[PET-MAD, harmonic, at constant volume, on a structure that the potential relaxed and DFT didn't] TiPd₃Si₃ (Cmcm): constant-volume heat capacity CV at 298 K (MLIP, harmonic approximation) = 157.5 J/(mol K)
[r2SCAN+rVV10] Cs₃CaIn₂Br₉ (P3̄m1): distance to the convex hull = 45 meV atom⁻¹, E_coh = 3.21 eV/atom, N(EF) = 0.016 per eV per atom, bare electronic specific heat coefficient γ = 0.6 mJ/(mol K²), density = 4.25 g/cm³
[r2SCAN meta-GGA] Mg₃Pt₂Cu (Cmmm): distance to the convex hull = 57 meV atom⁻¹, E_coh = 4.02 eV/atom, N(EF) = 0.31 per eV per atom, bare electronic specific heat coefficient γ = 4.32 mJ/(mol K²), density = 9.45 g/cm³, ΔHf (incl. SOC) = -0.597 eV/atom
[r2SCAN+rVV10] glassy (ZrO₂)₀.₇₉₅(Sc₂O₃)₀.₁₃₃(Al₂O₃)₀.₀₃₆(Nb₂O₅)₀.₀₃₆ (remark: a learned potential made the glass): S_vib(300 K) = 2.16 k_B per atom, zero point energy EZP = 69.9 meV atom⁻¹
[r2SCAN+rVV10] glassy La₀.₅₆Al₀.₄₄O₀.₉₁₃N₀.₃₉₁ (remark: a learned potential made the glass): S_vib(300 K) = 2.57 k_B per atom, zero point energy EZP = 66.7 meV atom⁻¹
[r2SCAN meta-GGA] MgInAlF6 (P312): heat capacity at 50 K and constant volume = 44.1 J/(mol K), heat capacity at 100 K and constant volume = 86.4 J/(mol K), heat capacity at 200 K and constant volume = 149.4 J/(mol K), heat capacity at 298 K and constant volume = 181.8 J/(mol K), heat capacity at 600 K and constant volume = 211.5 J/(mol K), heat capacity at 1000 K and constant volume = 219.6 J/(mol K)
[r2SCAN meta-GGA] VCoPt₁₄ (P4/mmm): distance to the convex hull = 20 meV atom⁻¹, E_coh = 5.74 eV/atom, N(EF) = 1.16 per eV per atom, bare electronic specific heat coefficient γ = 43.7 mJ/(mol K²), density = 19.73 g/cm³, ΔHf (incl. SOC) = -0.172 eV/atom
[r2SCAN+rVV10] Rb2S3 (Cmc21): S_vib(50 K) = 35.5 J/(mol K), S_vib(100 K) = 86.0 J/(mol K), S_vib(200 K) = 154.5 J/(mol K), S_vib(298 K) = 199.5 J/(mol K), S_vib(600 K) = 283.5 J/(mol K), S_vib(1000 K) = 346.5 J/(mol K)